DFT results

- C7H5FN2S [P21/c]: HSE06 calculated lowest direct bandgap 4.28 eV, calculated band gap including spin-orbit coupling 4.25 eV
- Cs3Ca2F7 [I4/mmm]: r2SCAN shifted to the HSE06 gap RI (long-wavelength limit) 1.50, high-frequency dielectric constant 2.25, n at 589 nm 1.51, birefringence Δn at long wavelengths 0.002, Δn(589 nm) 0.002, νd 86